| Crystal | Symmetry | Case | Method | Remark | Result |
|---|---|---|---|---|---|
| Cu3Sn with 12 of 30 Cu atoms replaced by Fe and 5 of 10 Sn atoms by Al | - | - | r²SCAN | - | volume change on formation from the elements -6.89 %; formation enthalpy ΔHf -0.0556 eV/atom; E_hull (compound itself excluded from the hull) 0.0543 eV/atom |
| VAu8 | I4/mmm, #139 | - | r²SCAN | - | energy above hull (E_hull) 40 meV atom⁻¹; atomisation energy per atom 3.58 eV/atom; Fermi-level density of states 0.50 per eV per atom; band-structure Sommerfeld coefficient γ_band 10.71 mJ/(mol K²); density 17.28 g/cm^3; formation energy per atom including spin-orbit coupling -0.025 eV/atom |
| AmZn3As3 | P63/mmc, #194 | - | r²SCAN | - | energy above hull (E_hull) 12 meV atom⁻¹; atomisation energy per atom 2.77 eV/atom; Fermi-level density of states 0.45 per eV per atom; band-structure Sommerfeld coefficient γ_band 7.49 mJ/(mol K²); density 7.27 g/cm^3; formation energy per atom including spin-orbit coupling -0.599 eV/atom |
| TaMo4S10 | P1, #1 | - | r²SCAN+rVV10 | - | energy above hull (E_hull) 1 meV atom⁻¹; atomisation energy per atom 5.24 eV/atom; Fermi-level density of states 0.23 per eV per atom; band-structure Sommerfeld coefficient γ_band 8.1 mJ/(mol K²); density 5.42 g/cm^3; formation energy per atom including spin-orbit coupling -1.032 eV/atom |
| YPtCrO5 | P212121, #19 | - | PET-OMat, harmonic, on a structure that the potential relaxed and DFT didn't | - | upper edge divided by lower edge of the lowest-frequency gap in the phonon spectrum computed with a machine-learning force field (1 without a gap) 1.02; MLIP zero-point energy E_ZPE 68.9 meV atom⁻¹; vibrational entropy at 298 K by a learned potential 142.4 J/(mol K) |
| BaAgIn4 | Cmcm, #63 | - | r²SCAN | - | energy above hull (E_hull) 56 meV atom⁻¹; atomisation energy per atom 2.79 eV/atom; Fermi-level density of states 0.32 per eV per atom; band-structure Sommerfeld coefficient γ_band 4.50 mJ/(mol K²); density 7.16 g/cm^3 |
| W7B3 glass | - | - | r²SCAN | a learned potential made the glass | vibrational entropy (300 K) 3.42 k_B per atom; ZPVE 48.8 meV atom⁻¹ |
| ordered Y2Sn0.5Ge0.5Te | I-4m2, #119 | - | r²SCAN+rVV10 | - | energy above hull (E_hull) 35 meV atom⁻¹; atomisation energy per atom 5.07 eV/atom; Fermi-level density of states 0.13 per eV per atom; band-structure Sommerfeld coefficient γ_band 1.20 mJ/(mol K²); density 5.84 g/cm^3; formation energy per atom including spin-orbit coupling -1.330 eV/atom |
| BaSrMn2O5 | P4/mmm | - | r²SCAN+U | - | constant-volume heat capacity at 50 K 26.1 J/(mol K); constant-volume heat capacity at 100 K 80.1 J/(mol K); constant-volume heat capacity at 200 K 153.0 J/(mol K); constant-volume heat capacity at 298 K 184.5 J/(mol K); constant-volume heat capacity at 600 K 213.3 J/(mol K); constant-volume heat capacity at 1000 K 220.5 J/(mol K) |
| Hf2Zr3N4 | P-3m1 | - | r²SCAN | - | energy above hull (E_hull) 39 meV atom⁻¹; atomisation energy per atom 7.17 eV/atom; Fermi-level density of states 0.45 per eV per atom; band-structure Sommerfeld coefficient γ_band 9.45 mJ/(mol K²); density 9.57 g/cm^3; formation energy per atom including spin-orbit coupling -1.731 eV/atom |
| PdNi5 | P-62m, #189 | (10-10) surface plane, 7.5 Å film | PBEsol+DMFT | - | coefficient of the T-linear term in the electronic heat capacity 146.88 mJ/(mol K²) |
| SrCu2O2 | I41/amd, #141 | temperature: 300 | PET-MAD, anharmonic (SCPH), at 300 K, on a structure that the potential relaxed and DFT didn't | - | volume at 300 K from SCPH with a machine-learned potential 14.80 Å³ per atom; SCPH vibrational entropy S_vib at 300 K (MLIP) 149.0 J/(mol K) |
| Ba3Ag2Ga4 | C2/m, #12 | - | r²SCAN | - | energy above hull (E_hull) 115 meV atom⁻¹; atomisation energy per atom 2.95 eV/atom; Fermi-level density of states 0.50 per eV per atom; band-structure Sommerfeld coefficient γ_band 10.62 mJ/(mol K²); density 5.78 g/cm^3 |
| barium trisulfide (BaS3) | P21212, #18 | - | r²SCAN+rVV10 | - | constant-volume heat capacity at 50 K 36.4 J/(mol K); constant-volume heat capacity at 100 K 63.2 J/(mol K); constant-volume heat capacity at 200 K 84.0 J/(mol K); constant-volume heat capacity at 298 K 91.2 J/(mol K); constant-volume heat capacity at 600 K 97.6 J/(mol K); constant-volume heat capacity at 1000 K 98.8 J/(mol K) |
| ordered RuGe0.5Si0.5 | Fm-3m, #225 | - | PBEsol | - | lowest optical phonon frequency at Γ (imaginary shown as negative) 190.5 cm^-1; orientation-averaged linear thermal expansion coefficient αL(300 K) 8.657 10⁻⁶/K; heat-capacity-weighted average of the mode Grüneisen parameters at 300 K 2.280; Cp(300 K) 46.56 J/(mol K); S_298.15 53.64 J/(mol K) |
| SrPd2Ge2 | I4/mmm, #139 | - | r²SCAN | - | phonon contribution to the entropy (T = 50 K) 30.5 J/(mol K); phonon contribution to the entropy (T = 100 K) 82.0 J/(mol K); phonon contribution to the entropy (T = 200 K) 156.0 J/(mol K); phonon contribution to the entropy (T = 298 K) 203.0 J/(mol K); phonon contribution to the entropy (T = 600 K) 288.5 J/(mol K); phonon contribution to the entropy (T = 1000 K) 352.0 J/(mol K) |
| ZrVSi | P4/nmm, #129 | - | r²SCAN | - | energy above hull (E_hull) 0.0 meV atom⁻¹; atomisation energy per atom 5.82 eV/atom; Fermi-level density of states 0.43 per eV per atom; band-structure Sommerfeld coefficient γ_band 3.06 mJ/(mol K²); density 5.78 g/cm^3 |
| V2W | Fmmm, #69 | - | a learned potential, harmonic, at constant volume, without any electrons' part, on a structure that the potential relaxed and DFT didn't | - | harmonic vibrational heat capacity at T = 298 K using a machine-learning force field (MLFF) 69.0 J/(mol K) |
| Nb3Ir | Pm-3n | - | PET-OMAD-S (machine-learned potential) | - | orientation-averaged linear thermal expansion coefficient αL(300 K) 6.408 10⁻⁶/K; heat-capacity-weighted average of the mode Grüneisen parameters at 300 K 1.666; Cp(300 K) 96.56 J/(mol K); S_298.15 143.04 J/(mol K) |
| MoPt2 | Immm | -1.6% biaxial strain in the (100) plane | PBEsol+DMFT | - | coefficient of the T-linear term in the electronic heat capacity 4.752 mJ/(mol K²) |
| YMg8Pd4 | I4/mmm, #139 | - | r²SCAN | - | energy above hull (E_hull) 46 meV atom⁻¹; atomisation energy per atom 3.12 eV/atom; Fermi-level density of states 0.45 per eV per atom; band-structure Sommerfeld coefficient γ_band 13.8 mJ/(mol K²); density 4.79 g/cm^3 |
| Ag3Sn with 4 of 18 Ag atoms replaced by Pt and 1 of 6 Sn atoms by Ga | - | - | r²SCAN | it fails the test of stability | volume change on formation from the elements -6.20 %; formation enthalpy ΔHf -0.134 eV/atom; E_hull (compound itself excluded from the hull) 0.11 eV/atom |
| ScCoPdSn | F-43m, #216 | - | r²SCAN | - | energy above hull (E_hull) 53 meV atom⁻¹; atomisation energy per atom 4.64 eV/atom; Fermi-level density of states 0.39 per eV per atom; band-structure Sommerfeld coefficient γ_band 3.64 mJ/(mol K²); density 8.24 g/cm^3; formation energy per atom including spin-orbit coupling -0.604 eV/atom |
| Cs2Pu2F7 | Cmmm, #65 | - | r²SCAN+U | - | energy above hull (E_hull) 62 meV atom⁻¹; Fermi-level density of states 0.63 per eV per atom; band-structure Sommerfeld coefficient γ_band 16.3 mJ/(mol K²); density 6.22 g/cm^3; density of states at the Fermi level with spin-orbit coupling 0.69 per eV per atom |